Calculated properties

DFT-r2SCAN gives monoclinic Ba2CdGa2O6 in C2/m, no. 12 a mean electron effective mass of 0.36 m_e.
r²SCAN+rVV10 gives monoclinic YAlSe3 in Cm, no. 8 a mean electron effective mass of 0.74 m_e.